At the r2SCAN+rVV10 with HSE06 band edges level, Pna21 CdP2(100) on R-3c Al2O3(11-23) shows a valence band lineup (CdP2 measured from Al2O3) of 2.99 eV and a conduction band lineup (CdP2 measured from Al2O3) of -3.09 eV. At the r2SCAN meta-GGA level, MnRhGe (space group P-62m) shows a manganese site moment of 3.91 μB and a rhodium site moment of 0.24 μB. At the r2SCAN meta-GGA level, HfTa3C4 (space group Pm-3m) shows an average Hf vibrational frequency ω_av of 169 cm^-1, an average Ta vibrational frequency ω_av of 135 cm^-1 and an average C vibrational frequency ω_av of 593 cm^-1. At the r2SCAN+rVV10 level, Rb2LiGdI6 (space group Fm-3m) shows a modulus of the Gd atomic spin moment with SO coupling of 6.97 μB and a spin contribution to the total magnetic moment with SOC of 6.98 μB per formula unit. At the r2SCAN+U level, NiMnV4O12 (space group C2) shows a magnetic moment per atom of 0.39 Bohr magnetons per atom. At the rVV10 level, TaPt2Se5Te (space group Cm) shows a density of electronic states g(E) within roughly 0.4 eV on either side of the Fermi level of 0.378 states/eV per atom, a Hill-averaged shear modulus G_H of 23.30 GPa, a polycrystalline Young's modulus (Hill) of 59.52 GPa, a Poisson's ratio ν_H in the Hill approximation of 0.277, an aggregate compressional wave velocity V_P of 2.965 km/s and a v_t (polycrystal) of 1.646 km/s. At the r2SCAN with HSE06 band edges level, P on S's site in MgS (space group R3m) (site 3a at 0 0 0.31, in the growth that favours it most) shows a formation energy at the VBM for charge state +3 of -0.79 eV, a formation energy at the VBM for charge state +2 of -0.36 eV, a formation energy at the VBM for charge state +1 of 0.53 eV, a formation energy at the VBM for charge state 0 of 1.73 eV and a formation energy at the VBM for charge state -1 of 3.77 eV. At the r2SCAN meta-GGA level, Sc2Ag3Sn3 (space group Pmmm) shows a calculated energy band gap of 0.00 eV.